Compound & Space group & Case & Theory & Result \\
\hline
C4Cr4Sc & I4/m, No. 87 & at 6 gigapascals & PBEsol+DMFT & largest lasting moment of a d shell in the paramagnet 0.247 μB; largest instantaneous moment of a d shell 1.860 μB; mass enhancement of the quasiparticles 1.246 \\
MnRbS2 & I-4m2, No. 119 & keeping the RbMnSe2 lattice & PBEsol+DMFT & largest lasting moment of a d shell in the paramagnet 3.620 μB; largest instantaneous moment of a d shell 3.817 μB \\